Calculated properties

Compound & Symmetry & Case & Functional & AMSET thermopower at 600 K for 10¹⁹ cm⁻³ hole doping [μV K⁻¹] & Maximum p-type power factor at 600 K from AMSET [μW/(cm K²)] & p-type PF_max (AMSET, best axis, 600 K) [μW/(cm K²)] & AMSET peak σS² along the most favorable axis divided by σS² along the least favorable axis at equal p-type doping and 600 K & Figure of merit zT at 600 K and optimal hole doping, using an assumed value of κl \\
\hline
Bi4Te3Se3 & R3m & temperature: 600, bands: hse06, carriers: holes, doping: 19 & AMSET without the carriers' screening of phonons (r2SCAN's bands fitted to HSE06's, with spin-orbit coupling) & 128 & 7.8 & 9.7 & 2.4 & 0.36 \\
Ca2Ni3O8 & C2/m, No. 12 & temperature: 600, bands: hse06, carriers: holes, doping: 19 & AMSET without the carriers' screening of phonons (r2SCAN's bands fitted to HSE06's, with spin-orbit coupling) & 529 & 3.6 & 5.2 & 5.0 & 0.20 \\